{"formula": "Sb2S3", "sg": "P-1", "case": "F on S's site, site 2i at 0.06 0.09 0.38, in the growth that favours it most", "xc": "r2SCAN+rVV10 with HSE06 band edges", "formation energy at the VBM for charge state +1 [eV]": -0.47, "formation energy at the VBM for charge state 0 [eV]": 0.94, "formation energy at the VBM for charge state -1 [eV]": 2.54}
{"formula": "monoclinic MgO10P2Ti2", "sg": "#14", "case": "titanium on the magnesium site, in the growth that favours it most", "xc": "r2SCAN with HSE06 band edges", "remark": "further charges may be stable", "formation energy at the VBM for charge state +2 [eV]": -6.50, "formation energy at the VBM for charge state +1 [eV]": -3.42}
{"formula": "monoclinic C7H10N2", "sg": "#14", "case": "carbon vacancy, site 4e at 0.24 0.66 0.52, in equilibrium with the phases into which the crystal would decompose", "xc": "r2SCAN+rVV10 with HSE06 band edges", "remark": "further charges may be stable; From another starting structure this defect rearranged the whole cell, so a lower form exists, its energies are upper limits, and its levels may be wrong", "formation energy at the VBM for charge state +1 [eV]": 0.35, "formation energy at the VBM for charge state 0 [eV]": 0.70}
{"formula": "orthorhombic Ga2InN3", "sg": "#36", "case": "substitutional oxygen impurity at the nitrogen site, site 4a at 0 0.19 0.59, in equilibrium with the phases into which the crystal would decompose", "xc": "r2SCAN with HSE06 band edges", "formation energy at the VBM for charge state +1 [eV]": -1.38, "formation energy at the VBM for charge state 0 [eV]": 0.77}
{"formula": "orthorhombic BLa3N2O3", "sg": "#62", "case": "boron vacancy, in the growth that favours it most", "xc": "r2SCAN with HSE06 band edges", "formation energy at the VBM for charge state +3 [eV]": 0.30, "formation energy at the VBM for charge state +2 [eV]": 1.08, "formation energy at the VBM for charge state +1 [eV]": 2.21, "formation energy at the VBM for charge state 0 [eV]": 3.71, "formation energy at the VBM for charge state -2 [eV]": 7.62, "formation energy at the VBM for charge state -3 [eV]": 9.40}
{"formula": "orthorhombic perovskite AlO3Sc", "case": "substitutional chlorine impurity at the oxygen site, site 4c at 0.46 0.25 0.62, in the growth that favours it most", "xc": "r2SCAN with HSE06 band edges", "remark": "further charges may be stable", "formation energy at the VBM for charge state 0 [eV]": 4.85}
{"formula": "cubic BaO12Sn4Zn3", "sg": "#204", "case": "substitutional chromium impurity at the tin site, in the growth that favours it most", "xc": "r2SCAN with HSE06 band edges", "formation energy at the VBM for charge state +2 [eV]": -1.42, "formation energy at the VBM for charge state -1 [eV]": 3.22}
{"formula": "monoclinic ordered Ga0.75Al0.25N", "sg": "#6", "case": "aluminum vacancy, in the growth that favours it most", "xc": "r2SCAN with HSE06 band edges", "formation energy at the VBM for charge state +1 [eV]": 6.92, "formation energy at the VBM for charge state -2 [eV]": 10.80, "formation energy at the VBM for charge state -3 [eV]": 13.42}
{"formula": "alpha-O8P2Sr3", "case": "oxygen vacancy, site 18h at 0.16 0.84 0.57, in the growth that favours it most", "xc": "r2SCAN with HSE06 band edges", "remark": "further charges may be stable", "formation energy at the VBM for charge state +2 [eV]": -5.23, "formation energy at the VBM for charge state +1 [eV]": -1.75, "formation energy at the VBM for charge state 0 [eV]": 1.01}
{"formula": "monoclinic CuGaOS", "sg": "#14", "case": "substitutional fluorine impurity at the oxygen site, in the growth that favours it most", "xc": "r2SCAN with HSE06 band edges", "formation energy at the VBM for charge state +1 [eV]": 0.94, "formation energy at the VBM for charge state -1 [eV]": 2.47}
{"formula": "monoclinic AgLa2OP2", "sg": "#12", "case": "oxygen vacancy, in the growth that favours it most", "xc": "r2SCAN with HSE06 band edges", "remark": "further charges may be stable", "formation energy at the VBM for charge state +2 [eV]": 1.64, "formation energy at the VBM for charge state +1 [eV]": 1.64}
{"formula": "orthorhombic CuNbS3", "sg": "#62", "case": "copper on the niobium site, in the growth that favours it most", "xc": "r2SCAN with HSE06 band edges", "formation energy at the VBM for charge state -1 [eV]": 2.59, "formation energy at the VBM for charge state -2 [eV]": 3.42, "formation energy at the VBM for charge state -3 [eV]": 4.40, "formation energy at the VBM for charge state -4 [eV]": 5.55}
{"formula": "Cd4TeSe3", "sg": "R3m", "case": "N on Se's site, site 3a at 0 0 0.06, in the growth that favours it most", "xc": "r2SCAN+rVV10 with HSE06 band edges", "formation energy at the VBM for charge state 0 [eV]": 3.13, "formation energy at the VBM for charge state -1 [eV]": 3.21}
{"formula": "3R-CuGaO2", "case": "copper vacancy, in the growth that favours it most", "xc": "r2SCAN with HSE06 band edges", "remark": "further charges may be stable", "formation energy at the VBM for charge state -1 [eV]": 1.91}
{"formula": "α-GeMg2O4", "case": "substitutional lithium impurity at the magnesium site, site 4a at 0 0 0, in the growth that favours it most", "xc": "r2SCAN with HSE06 band edges", "remark": "further charges may be stable", "formation energy at the VBM for charge state 0 [eV]": 1.65, "formation energy at the VBM for charge state -1 [eV]": 3.43}
{"formula": "orthorhombic Ba2Sn", "sg": "#62", "case": "tin vacancy, in the growth that favours it most", "xc": "r2SCAN with HSE06 band edges", "remark": "further charges may be stable", "formation energy at the VBM for charge state +4 [eV]": 0.64, "formation energy at the VBM for charge state +3 [eV]": -0.15, "formation energy at the VBM for charge state +2 [eV]": -0.23, "formation energy at the VBM for charge state +1 [eV]": 0.11, "formation energy at the VBM for charge state 0 [eV]": 0.47}
{"formula": "BaSi7P10", "sg": "P1", "case": "La on Ba's site, in the growth that favours it most", "xc": "r2SCAN with HSE06 band edges", "formation energy at the VBM for charge state +1 [eV]": -0.50, "formation energy at the VBM for charge state 0 [eV]": 0.85}
{"formula": "orthorhombic F6SrZr", "sg": "#67", "case": "substitutional thulium impurity at the strontium site, in the growth that favours it most", "xc": "r2SCAN with HSE06 band edges", "remark": "further charges may be stable", "formation energy at the VBM for charge state +1 [eV]": -5.69}
{"formula": "hexagonal HLaPo", "sg": "#187", "case": "substitutional magnesium impurity at the lanthanum site, in the growth that favours it most", "xc": "r2SCAN with HSE06 band edges", "formation energy at the VBM for charge state +3 [eV]": 2.04, "formation energy at the VBM for charge state +1 [eV]": 1.39, "formation energy at the VBM for charge state -1 [eV]": 3.62}
{"formula": "orthorhombic IrSSb", "sg": "#61", "case": "substitutional fluorine impurity at the sulfur site, in the growth that favours it most", "xc": "r2SCAN with HSE06 band edges", "remark": "further charges may be stable", "formation energy at the VBM for charge state +1 [eV]": 0.66, "formation energy at the VBM for charge state 0 [eV]": 1.97}
{"formula": "tetragonal In2S3", "sg": "#141", "case": "substitutional nitrogen impurity at the sulfur site, site 16h at 0 0.01 0.75, in the growth that favours it most", "xc": "r2SCAN with HSE06 band edges", "formation energy at the VBM for charge state +3 [eV]": 0.56, "formation energy at the VBM for charge state +2 [eV]": 1.27, "formation energy at the VBM for charge state -1 [eV]": 3.67}
{"formula": "brookite O2Ti", "case": "substitutional carbon impurity at the oxygen site, site 8c at 0.18 0.51 0.35, in the growth that favours it most", "xc": "r2SCAN with HSE06 band edges", "remark": "further charges may be stable", "formation energy at the VBM for charge state +4 [eV]": -7.93, "formation energy at the VBM for charge state 0 [eV]": 4.08, "formation energy at the VBM for charge state -1 [eV]": 6.93, "formation energy at the VBM for charge state -2 [eV]": 9.51}
{"formula": "CuNiSbS3", "sg": "P212121", "case": "Ni on Cu's site, in the growth that favours it most", "xc": "r2SCAN with HSE06 band edges", "formation energy at the VBM for charge state +1 [eV]": -0.38, "formation energy at the VBM for charge state 0 [eV]": 0.33, "formation energy at the VBM for charge state -1 [eV]": 1.41}
{"formula": "cubic ordered In0.875Al0.125P", "sg": "#216", "case": "aluminum on the indium site, site 4a at 0 0 0, in the growth that favours it most", "xc": "r2SCAN+rVV10 with HSE06 band edges", "formation energy at the VBM for charge state 0 [eV]": -0.06}
{"formula": "monoclinic Al14Ca11O32", "sg": "#5", "case": "substitutional silicon impurity at the aluminum site, site 4c at 0.02 0.13 0.29, in the growth that favours it most", "xc": "r2SCAN with HSE06 band edges", "formation energy at the VBM for charge state +1 [eV]": -3.62, "formation energy at the VBM for charge state 0 [eV]": 1.08}
{"formula": "triclinic C16H15NO3S2", "sg": "#2", "case": "carbon vacancy, site 2i at 0.08 0.71 0.52, in equilibrium with the phases into which the crystal would decompose", "xc": "r2SCAN+rVV10 with HSE06 band edges", "formation energy at the VBM for charge state 0 [eV]": 0.72}
{"formula": "rhombohedral Pt2RbS3", "sg": "#166", "case": "platinum vacancy, site 9e at 0.5 0 0, in the growth that favours it most", "xc": "r2SCAN with HSE06 band edges", "remark": "further charges may be stable", "formation energy at the VBM for charge state +2 [eV]": 0.37, "formation energy at the VBM for charge state 0 [eV]": 1.44, "formation energy at the VBM for charge state -1 [eV]": 2.50, "formation energy at the VBM for charge state -2 [eV]": 3.93}
{"formula": "cubic BeCd3Se4", "sg": "#215", "case": "substitutional indium impurity at the cadmium site, in the growth that favours it most", "xc": "r2SCAN+rVV10 with HSE06 band edges", "formation energy at the VBM for charge state +1 [eV]": -1.30, "formation energy at the VBM for charge state 0 [eV]": 0.80, "formation energy at the VBM for charge state -1 [eV]": 3.32}
{"formula": "chalcopyrite As2BeGe", "case": "substitutional nickel impurity at the germanium site, in the growth that favours it most", "xc": "r2SCAN with HSE06 band edges", "formation energy at the VBM for charge state +2 [eV]": 2.51, "formation energy at the VBM for charge state +1 [eV]": 2.20, "formation energy at the VBM for charge state 0 [eV]": 1.88, "formation energy at the VBM for charge state -1 [eV]": 2.17, "formation energy at the VBM for charge state -2 [eV]": 3.12, "formation energy at the VBM for charge state -3 [eV]": 4.92}
{"formula": "strontium vanadate fluorapatite (FO12Sr5V3)", "case": "fluorine on the oxygen site, site 12i at 0.09 0.34 0.57, in the growth that favours it most", "xc": "r2SCAN with HSE06 band edges", "remark": "further charges may be stable", "formation energy at the VBM for charge state +1 [eV]": -2.58, "formation energy at the VBM for charge state 0 [eV]": 1.17}
{"formula": "Ca2SiSe4", "sg": "Pnma", "case": "La on Ca's site, site 4c at 0.23 0.25 0.48, in the growth that favours it most", "xc": "r2SCAN+rVV10 with HSE06 band edges", "formation energy at the VBM for charge state +1 [eV]": -0.96}
{"formula": "monoclinic CHo2N6Si4", "sg": "#14", "case": "carbon on the nitrogen site, site 4e at 0.46 0.71 0.99, in the growth that favours it most", "xc": "r2SCAN with HSE06 band edges", "formation energy at the VBM for charge state +1 [eV]": 1.68, "formation energy at the VBM for charge state 0 [eV]": 2.17, "formation energy at the VBM for charge state -1 [eV]": 3.80}